formula & space group & functional & remark & result \\
\hline
CrFePt2 & Pmm2 & r²SCAN & not the ground state & magnetic moment 7.44 μB/formula unit \\
tetragonal lutetium plutonium oxide LuPuO4 & P4/mmm, #123 & r2SCAN+U & - & net magnetic moment 3.0 μB per formula unit \\
cubic intermetallic Nb8Mn3Fe5 & Pm-3m, #221 & mBEEF & another spin order may be lower & magnetic moment 5.96 μB/formula unit \\
trigonal intermetallic CoAuCu & P3m1, #156 & r2SCAN+rVV10 & another spin order may be lower & magnetic moment 1.92 μB per formula unit \\
trigonal Mn1 S2 Se2 W1 & P3m1, #156 & LDA & another spin order may be lower & magnetic moment 1.13 μB per formula unit \\
cubic As4 Si1 Zn4 & P-43m, #215 & HSE & - & total spin moment 0.00 μB/formula unit \\
monoclinic indium titanium vanadium oxide In7TiV8O32 & C2/m, #12 & HSE & the magnetic order is undecided & total magnetic moment 1.00 μB per formula unit \\
CsFe3O4 & P-42c & r2SCAN+U & - & magnetic moment per formula unit 3.00 μB \\
cubic MnTe (manganese telluride) & Fm-3m, #225 & GGA-PBE & other calculations of this phase find no net moment & net magnetic moment 4.50 μB per formula unit \\
monoclinic beryllium aluminum fluoride BeAlF5 & Cc, #9 & r2SCAN+rVV10 & - & magnetic moment 0.00 μB per formula unit \\
monoclinic Cu2P2O7 (copper pyrophosphate) & P2_1/c, #14 & r²SCAN & another spin order may be lower & magnetic moment per formula unit 2.00 μB \\
orthorhombic LiO2 (lithium superoxide) & Cccm, #66 & r²SCAN & - & magnetic moment per formula unit 0.00 μB \\
monoclinic lead carbide Pb7C2 & C2/m, #12 & r²SCAN & - & magnetic moment per formula unit 0.00 μB \\
orthorhombic manganese silver fluoride Mn5AgF12 & Cmmm, #65 & r²SCAN & another spin order may be lower & magnetic moment 24.01 μB/formula unit \\
tetragonal lithium cobalt silicide LiCo2Si2 & I4/mmm, #139 & r²SCAN & - & magnetic moment 0.00 μB per formula unit \\
GdInSe2 & R-3m & PBEsol+SOC & other calculations of this phase find no net moment & magnetic moment per formula unit 6.95 μB \\
tetragonal scandium niobium carbide ScNb4C5 & I4/m, #87 & r²SCAN & - & net moment 0.00 μB per formula unit \\
BaYCuTe3 & Cmcm & r2SCAN+rVV10 & - & total magnetic moment 0.00 μB per formula unit \\
orthorhombic Br7 Ge1 Pt1 Sm1 & Ibam, #72 & r2SCAN+rVV10 & 4f moments left out & total spin moment 0.00 μB per formula unit \\
rhombohedral platinum iron oxide PtFeO2 & R-3m, #166 & GGA-PBEsol & other calculations of this phase find no net moment & total magnetic moment per formula unit 0.91 μB \\
Cu2ZnGeSe4 & I-4 & HSE & - & magnetic moment 0.00 μB/formula unit \\
NaCl-type barium selenide & - & r2SCAN+rVV10 & - & net magnetic moment 0.00 μB per formula unit \\
rhombohedral intermetallic RhNi & R-3m, #166 & revTPSS & another spin order may be lower & net magnetic moment 1.17 μB/formula unit \\
hexagonal cesium yttrium telluride CsYTe2 & P6_3/mmc, #194 & r2SCAN+rVV10 & - & total magnetic moment per formula unit 0.00 μB \\
hexagonal scandium aluminum nitride ScAlN2 & P6_3mc, #186 & r²SCAN & - & magnetic moment per formula unit 0.00 μB \\
CuTcO4 & Cmcm & r2SCAN+U+rVV10 & - & magnetic moment 0.00 μB/formula unit \\
trigonal Cs8 Fe2 O3 Se4 & P-3m1, #164 & r2SCAN+rVV10 & - & total magnetic moment 0.00 μB/formula unit \\
CuIn3Se5 & P1 & HSE & - & magnetic moment per formula unit 0.00 μB \\
UNiSn5 & P4/mmm & HSEsol & another spin order may be lower & net magnetic moment 2.63 μB/formula unit \\
tetragonal potassium iron arsenide KFeAs & P4/nmm, #129 & GGA-PBEsol & - & net magnetic moment 0.15 μB per formula unit \\
tetragonal intermetallic CoGa4 & I4/mmm, #139 & r²SCAN & - & total magnetic moment 0.00 μB/formula unit \\
orthorhombic iron aluminum germanide FeAlGe2 & Cmmm, #65 & r²SCAN & - & total magnetic moment 0.00 μB/formula unit \\